Computed values

compound & symmetry & system & method & isomeric shift of ruthenium referred to Ru metal [mm/s] & electric quadrupole interaction parameter eQV_zz for ruthenium [mm/s] & principal component of the electric field gradient at the ruthenium site [×10²¹ V/m²] & electric field gradient asymmetry η at the ruthenium nucleus \\
\hline
ScRuIn5 & P4/mmm, #123 & ruthenium-99 Mössbauer spectra & r2SCAN meta-GGA & -0.61 & 0.15 & 1.98 & 0.00 \\
Ti2Nb3Ru & P63/mmc & 99Ru Mössbauer spectrum & r2SCAN meta-GGA & 0.26 & 0.64 & 8.22 & 0.00 \\